We ran r²SCAN on Li2TiO3 in Imm2 and found that its crystallographic density D_x is 3.53 g cm⁻³, its decomposition energy ΔE_d (compound minus competing phases) is 17 meV atom⁻¹ and its E_coh is 5.58 eV/atom. When Li2TiO3 (β, C2/c) is measured, the density is 3.411 g/cm³ (ceramic, biphasic sample, nominal 90 mol% Li2TiO3 in Li4SiO4, XRD Rietveld refinement).